Calculated properties

Task: estimate the r2SCAN result for Ag4Te4Tl5 (I4/m).
Answer: total spin moment 0.00 μB/formula unit

Task: estimate the PBEsol result for VRuCoGa (P4mm) (remark: another spin order may be lower).
Answer: total spin moment 0.98 μB/formula unit

Q: What does r2SCAN give for GaLaS5Sr2 (I4/mcm)?
A: The total spin moment is 0.00 μB/formula unit.

Task: estimate the vdW-DF2 result for CoPd (R-3m).
Answer: total spin moment 2.13 μB/formula unit

Q: What does r2SCAN give for C3Cr6GaLiMg (P3m1)?
A: The total spin moment is 0.1 μB/formula unit.

Q: What does HSEsol give for AgAs2LiTh (P3m1)?
A: The total spin moment is 0.00 μB/formula unit.

Task: estimate the r2SCAN result for C4Hf3Mo2 (C2/m).
Answer: total spin moment 0.00 μB/formula unit

Q: What does r²SCAN+D4 give for BY (R-3m)?
A: The total spin moment is 0.00 μB/formula unit.